Calculated properties

compound; space group; theory; result
YGeSb; Cmcm; r2SCAN; "unscreened free-electron (Drude) plasma energy 5.10 eV; lowest bare plasma energy over all polarisations 2.04 eV; lowest plasmon energy 15.36 eV; solar absorptivity of the opaque material 41 %; T_lum (film thickness 10 nm) 28 %; width of the hyperbolic region 0.00 eV"
NbVRh6 intermetallic; #123; r2SCAN; "unscreened free-electron (Drude) plasma energy 5.49 eV; lowest bare plasma energy over all polarisations 5.31 eV; lowest plasmon energy 9.66 eV; plasmonic FOM (−Re ε/Im ε) at 633 nm 0.06; solar absorptivity of the opaque material 31 %; T_lum (film thickness 10 nm) 7 %"
Y2RhIr intermetallic; #123; r2SCAN; "unscreened free-electron (Drude) plasma energy 4.79 eV; lowest bare plasma energy over all polarisations 4.54 eV; lowest plasmon energy 11.06 eV; plasmonic FOM (−Re ε/Im ε) at 633 nm 0.69; solar absorptivity of the opaque material 38 %; T_lum (film thickness 10 nm) 47 %"
yttrium rhodium germanide (Y5Rh2Ge); #140; r2SCAN; "unscreened free-electron (Drude) plasma energy 2.41 eV; lowest bare plasma energy over all polarisations 2.34 eV; lowest plasmon energy 13.10 eV; plasmonic FOM (−Re ε/Im ε) at 633 nm 0.02; solar absorptivity of the opaque material 45 %; T_lum (film thickness 10 nm) 28 %"
Ca4Ag2Au intermetallic; #166; r2SCAN; "unscreened free-electron (Drude) plasma energy 3.62 eV; lowest bare plasma energy over all polarisations 3.45 eV; lowest plasmon energy 5.09 eV; plasmonic FOM (−Re ε/Im ε) at 633 nm 1.8; solar absorptivity of the opaque material 30 %; T_lum (film thickness 10 nm) 60 %"
Nb4Zn; Fmmm; r2SCAN; "unscreened free-electron (Drude) plasma energy 6.22 eV; lowest bare plasma energy over all polarisations 4.71 eV; lowest plasmon energy 19.92 eV; plasmonic FOM (−Re ε/Im ε) at 633 nm 0.36; solar absorptivity of the opaque material 32 %; T_lum (film thickness 10 nm) 22 %"
Sr2IrSbN; #123; r2SCAN+rVV10; "unscreened free-electron (Drude) plasma energy 4.95 eV; lowest bare plasma energy over all polarisations 2.07 eV; lowest plasmon energy 12.12 eV; plasmonic FOM (−Re ε/Im ε) at 633 nm 0.22; solar absorptivity of the opaque material 50 %"
yttrium zinc boride (Y2ZnB2); #65; r2SCAN; "unscreened free-electron (Drude) plasma energy 4.66 eV; lowest bare plasma energy over all polarisations 3.52 eV; lowest plasmon energy 15.34 eV; solar absorptivity of the opaque material 49 %; T_lum (film thickness 10 nm) 33 %; width of the hyperbolic region 0.00 eV"